Simulation summary

crystal & symmetry & theory & result \\
\hline
ZnIn$_{3}$Ga$_{3}$Ge$_{2}$ & No. 189 & DFT-r2SCAN & energy above hull 133 meV/atom; cohesive energy 2.64 eV/atom; states at Fermi level 0.39 per eV per atom; unenhanced Sommerfeld coefficient 8.19 mJ/(mol K²); density 6.80 g/cm³ \\
ScHfPd$_{2}$Al$_{4}$ & No. 38 & DFT-r2SCAN & energy above hull 25 meV/atom; cohesive energy 4.88 eV/atom; states at Fermi level 0.21 per eV per atom; unenhanced Sommerfeld coefficient 4.00 mJ/(mol K²); density 6.67 g/cm³; formation energy with spin-orbit coupling -0.761 eV/atom \\